Simulation summary

r2SCAN+rVV10 gives Tl2SrTiS4 (#18) a unit cell volume of 426.1 Å³ and a number of atoms in the cell of 16.
r2SCAN+rVV10 predicts that Ta3SiBi2 (#12) has a unit cell volume (Z = 24) of 3348 Å³.
PBEsol predicts that RbInP (#12) has a unit cell volume (Z = 4) of 337.3 Å³ and a volume per atom of 28.11 Å³.
r2SCAN gives TiReO4 (#65) a unit cell volume of 257.8 Å³ and a number of atoms in the cell of 24.